Compound, Space group, Functional, Conventional cell volume (18 atoms) [Å³], Volume per atom [Å³]
SrMoSiO6, P-31c, r²SCAN, 228.1, 12.67